Within r2SCAN, intermetallic MgCoNi14 [Amm2] is found to have an average partial charge on magnesium by Bader partitioning of 1.59 e, an average partial charge on cobalt by Bader partitioning of -0.06 e and an average partial charge on nickel by Bader partitioning of -0.11 e.